crystal	symmetry	method	remark	result
FeCr2Ti3(PO4)6	P1, No. 1	r2SCAN+U	-	energy above the hull (EAH) 48 meV atom⁻¹; mass density 3.26 g/cm³
Ba2ZnN2	I4/mmm	r2SCAN shifted to the HSE06 gap	-	computed onset–gap separation (E_onset − E_gap) 0.30 eV; ideal solar cell efficiency for a 0.5 μm thick absorber with direct absorption only 23.8 %
YRhGe3	I4mm, No. 107	DFT-r2SCAN	-	number of electrons in occupied 4d states per Y atom 2.0; normalized first moment of the occupied Y 4d projected density of states about EF -3.09 eV; number of electrons in occupied 4d states per Rh atom 8.4; normalized first moment of the occupied Rh 4d projected density of states about EF -3.47 eV; number of electrons in occupied 4s states per Ge atom 1.4; normalized first moment of the occupied Ge 4s projected density of states about EF -8.93 eV
Na3Tl3HgCl8	R-3m, No. 166	r2SCAN+rVV10	-	avg. Bader charge (Na) 0.88 e; avg. Bader charge (Tl) 0.73 e; avg. Bader charge (Hg) 0.94 e; avg. Bader charge (Cl) -0.72 e
Rb3Y3HfSe8	R-3m, No. 166	r2SCAN+rVV10	-	EFG Vzz (Rb) -5.78 ×10²¹ V/m²; EFG asymmetry (Rb) 0.35; magnitude of the Rb quadrupole coupling constant 18.7 MHz; highest-frequency Rb NQR line 9.51 MHz; EFG Vzz (Y) 1.88 ×10²¹ V/m²; EFG asymmetry (Y) 0.37
MnSc4Se7	Cm, No. 8	DFT-HSE06	-	computed energy band gap 1.00 eV
Ti2RhIr5	Amm2, No. 38	DFT-r2SCAN	-	EFG Vzz (Rh) 1.78 ×10²¹ V/m²
Ti2Se	P63/mmc, No. 194	HISS	without LO-TO splitting	highest Γ-point phonon frequency 360 cm-1
CaTiH4	R-3m, No. 166	DFT-r2SCAN	-	bulk modulus B0 83 GPa
LaCu4In	F-43m, No. 216	r2SCAN shifted to the HSE06 gap	-	direct optical absorption coefficient α at λ = 589 nm 97 per μm; ideal solar cell efficiency for a 0.5 μm thick absorber with direct absorption only 5.7 %
sodium trichloride	R-3m, No. 166	DD-r2SCANH	-	computed energy band gap 5.09 eV
ReGa4	Im-3m, No. 229	DFT-r2SCAN	-	ΔEf -0.14 eV/atom